| Crystal | Space group | Functional | Bulk elastic modulus [GPa] |
|---|---|---|---|
| AgCuCdSiSe₄ | I4̄, no. 82 | r²SCAN | 61 |